DFT results

Sr2OIBr in No. 12 by r²SCAN+rVV10 => mean atomic volume 32 Å^3/atom
BaCaMg4Bi4 in No. 65 by LAK => average DOS within approximately ±0.2 eV of the Fermi level 0.032 states/eV per atom
Rb2PaF7(0 0 1) in No. 15, top layer F, then F and Rb, from the bulk band edges by DFT-HSE06 => surface IP 9.6 eV
SrCuV2O7 in No. 62 by DFT-r2SCAN => N_V (300 K) 1.5e+21 cm⁻³, splitting between the top valence band and the next same-spin band 0.00 eV, depth of the opposite-spin valence-band top below the VBM 0.13 eV